DFT-r2SCAN gives H8O8SnSr2 (P2_1/c) an average on-site harmonic force constant for strontium of 114 N/m, an average on-site harmonic force constant for tin of 464 N/m, an average on-site harmonic force constant for oxygen of 353 N/m and an average on-site harmonic force constant for hydrogen of 259 N/m.
HSE06 + spin-orbit coupling gives electrons in AgHgO4V (C2) a highest power factor normalised by the relaxation time at 300 K of 4.9 ×10¹⁰ W/(m K² s), a highest power factor normalised by the relaxation time at 600 K of 13 ×10¹⁰ W/(m K² s) and a highest power factor normalised by the relaxation time at 900 K of 18 ×10¹⁰ W/(m K² s).
DFT-r2SCAN gives IrLiSnZr (F-43m) a computed minimum direct band gap of 2.224 eV.
r2SCAN+rVV10 predicts that Rb2Sc2Te6U (C2/m) has a largest sphere-integrated spin magnetisation of 2.16 μ_B.